Simulation summary

Compound; Space group; Functional; Remark; Result
Mg2Ge2P3As; C2, no. 5; PBEsol; -; "unit cell volume 361.0 Å³; number of formula units Z 2"
europium palladium ruthenium arsenide EuPdRuAs2; P4/nmm, no. 129; MACE-MPA-0 (machine-learned potential); -; "conventional cell volume (Z = 2) 193.3 Å³; volume per atom 19.33 Å³"
LuIrSi3; I4mm; rev-vdW-DF2; -; "conventional cell volume 167.7 Å³; number of formula units Z 2; volume per atom 16.77 Å³"
α-cristobalite silicon dioxide; -; rigid-ion Morse (force field); -; "unit cell volume 159.4 Å³; number of formula units Z 4"
La-Pt compound LaPt5; P6/mmm, no. 191; PBEsol; -; "volume of the conventional unit cell (Z = 1) 109.3 Å³; volume per atom 18.22 Å³"
hafnium tantalum aluminum carbide Hf4Ta2AlC5; P6_3/mmc, no. 194; r²SCAN; -; "unit cell volume (Z = 2) 317.8 Å³; volume per atom 13.24 Å³"
TiNi; Cmcm; r²SCAN; -; "cell volume V 215.4 Å³; number of atoms in the cell 16"
strontium zirconium palladium antimonide SrZrPd2Sb2; R3m, no. 160; PET-OMat-S (machine-learned potential); -; "cell volume (hexagonal axes) 449.6 Å³; number of atoms in the cell 18; volume per atom 24.98 Å³"
Zn2SiO4-III; Pnma; r2SCAN+rVV10; -; "cell volume 341.3 Å³; number of atoms in the cell 28"
La2NiSiO6; P4/mmm, no. 123; PBEsol; not the ground state; unit-cell volume (Z = 1) 107.6 Å³
AgCu2PSe4; I-42m; r²SCAN; -; cell volume (16 atoms) 348.0 Å³
silver sulfide iodide; R3, no. 146; r2SCAN+rVV10; -; "volume of the conventional unit cell (hexagonal axes) 344.8 Å³; number of atoms in the cell 15"